Calculations on SmPd₅Si (P4/mmm) with r2SCAN yield a volume of the unit cell (Z = 1) of 116.2 Å³. Calculations on ZrSSe (Pmn2₁) with r2SCAN+D3(BJ) yield a volume of the unit cell of 294.6 Å³ and a number of atoms in the cell of 12. Calculations on YRhPdZn (F-43m) with r2SCAN+D3(BJ) yield a volume of the unit cell of 266.3 Å³ and a number of formula units Z of 4. Calculations on Al₂NP (P3m1) with PBE+D3(BJ) yield a volume of the unit cell of 59.40 Å³ and a number of formula units Z of 1. Calculations on InGaTe₂ (P6̄m2) with PBE+D3 yield a volume of the unit cell (8 atoms) of 271.1 Å³. With r2SCAN, we obtain for PdSc₂O₄ (Pbcn) a volume of the unit cell of 334.6 Å³ and a number of formula units Z of 4. Calculations on CsCd3Br7 (C2/m) with r2SCAN+rVV10 yield a volume of the unit cell of 670.1 Å³ and a number of formula units Z of 2. Calculations on columbite-type tin dioxide with CHGNet 0.3.0 (machine-learned potential) yield a volume of the unit cell (12 atoms) of 148.6 Å³ and a volume per atom of 12.38 Å³. With r2SCAN+rVV10, we obtain for YSbI₆ (C2) a volume of the unit cell of 674.2 Å³ and a number of formula units Z of 2. With HSEsol, we obtain for Hf₆CuAuAl₄ (I4/mmm) a volume of the unit cell (24 atoms) of 433.4 Å³. Calculations on CaCl2 (Fm-3m) with LDA yield a volume of the unit cell (Z = 4) of 279.3 Å³. With r2SCAN, we obtain for Ru₃Si (P2₁/m) a volume of the unit cell (Z = 20) of 1043 Å³. Calculations on IrCuAl2 (P4/mmm) with PBE yield a volume of the unit cell (4 atoms) of 54.17 Å³. Calculations on Al₂SnSe₄ (Cccm) with PBEsol yield a volume of the unit cell of 694.4 Å³ and a number of formula units Z of 4. With r2SCAN, we obtain for RbLuF4 (P-6) a volume of the unit cell of 256.7 Å³, a number of formula units Z of 3 and a volume per atom of 14.26 Å³. With r2SCAN, we obtain for Sr₂Zn₅Ge₃ (P4mm) a volume of the unit cell of 199.3 Å³ and a number of atoms in the cell of 10. With HSE06, we obtain for HfGeSi₂O₈ (Immm) a volume of the unit cell (24 atoms) of 223.2 Å³. With r2SCAN, we obtain for V₂Co₃Sn₂ (R3m) a volume of the unit cell (hexagonal axes) of 304.5 Å³ and a number of formula units Z of 3. Calculations on HfFeCd₄ (F4̄3m) with SevenNet-l3i5 (machine-learned potential) (remark: not the ground state) yield a volume of the unit cell (Z = 4) of 483.1 Å³ and a volume per atom of 20.13 Å³. With r2SCAN, we obtain for HfTi₂ZrN₄ (P3m1) a volume of the unit cell of 85.58 Å³ and a number of atoms in the cell of 8. Calculations on MoSTe (R3m) with r2SCAN+rVV10 yield a volume of the unit cell (hexagonal axes) of 192.0 Å³ and a number of formula units Z of 3. With r2SCAN+rVV10, we obtain for Zr₂PCl₂ (R3̄m) a volume of the unit cell (hexagonal axes, 15 atoms) of 320.6 Å³. Calculations on zinc-blende CdSe (F-43m) with PBEsol yield a volume of the unit cell (Z = 4) of 225.8 Å³ and a volume per atom of 28.23 Å³. With PET-OMat-S (machine-learned potential), we obtain for Ga₃Al₃PAs₅ (P3m1) a volume of the unit cell of 278.2 Å³ and a number of atoms in the cell of 12. With r2SCAN, we obtain for Cs2AgCl (P4/mmm) a volume of the unit cell of 157.2 Å³, a number of formula units Z of 1 and a volume per atom of 39.31 Å³. Calculations on Sr2Pb4O4BrCl3 (P1) with rev-vdW-DF2 yield a volume of the unit cell of 345.6 Å³ and a number of formula units Z of 1. Calculations on BiMn₂O₆ (P3̄1m) with r2SCAN yield a volume of the unit cell (Z = 2) of 199.6 Å³. With r2SCAN+rVV10, we obtain for NH₄InSeS (P2₁2₁2₁) a volume of the unit cell (Z = 4) of 485.1 Å³. With LDA, we obtain for AuAgCl₆ (P312) a volume of the unit cell (Z = 1) of 171.8 Å³. Calculations on As2O5 (C2/c) with r2SCAN yield a volume of the unit cell of 318.6 Å³, a number of formula units Z of 4 and a volume per atom of 11.38 Å³. With PET-MAD-S 1.6+D3(BJ) (machine-learned potential), we obtain for C₁₀H₈N₃O₆V (C2) a volume of the unit cell of 547.9 Å³, a number of formula units Z of 2 and a volume per atom of 9.783 Å³. With SevenNet-l3i5+D3(BJ) (machine-learned potential), we obtain for C₁₂Cl₈N₄O₂ (C2/m) a volume of the unit cell (Z = 2) of 820.5 Å³.